DFT results

Compound & Symmetry & System & Theory & Result \\
\hline
lanthanum magnesium antimonide (La$_2$Mg$_9$Sb$_8$) & C2 & - & r²SCAN+rVV10 & mass density 4.34 g/cc; ΔE vs. competing phases 14 meV/atom; cohesive energy of the solid 3.18 eV/atom \\
CsRb2VO4 & I-42m & - & r2SCAN meta-GGA & mass density 3.99 g/cc; ΔE vs. competing phases 43 meV/atom; cohesive energy of the solid 4.59 eV/atom \\
europium iridium germanide (EuIr$_4$Ge$_2$) & Cmmm & - & r2SCAN meta-GGA & mass density 15.00 g/cc; ΔE vs. competing phases 123 meV/atom; cohesive energy of the solid 5.92 eV/atom; DOS at E$_F$ 0.76 per eV per atom \\
Ta$_2$Nb$_2$SiTe$_4$ & C2/m & no spin & r²SCAN+rVV10 & mass density 7.61 g/cc; cohesive energy of the solid 5.65 eV/atom; DOS at E$_F$ 0.098 per eV per atom \\
copper manganese antimonide (MnCuSb) & F$\bar{4}$3m & - & r²SCAN+rVV10 & mass density 7.18 g/cc; ΔE vs. competing phases 39 meV/atom; cohesive energy of the solid 3.58 eV/atom; DOS at E$_F$ 0.07 per eV per atom \\
Ti3Sn4Ge2F24 & P21/c & - & rev-vdW-DF2 & mass density 4.14 g/cc; ΔE vs. competing phases -4 meV/atom \\
rubidium zinc fluoride (Rb$_2$ZnF$_6$) & Fm$\bar{3}$m & - & r2SCAN meta-GGA & mass density 3.83 g/cc; cohesive energy of the solid 3.17 eV/atom \\
neodymium tantalum sulfide (NdTa$_3$S$_6$) & R32 & - & DFT (PBE) & mass density 6.96 g/cc; ΔE vs. competing phases -77 meV/atom \\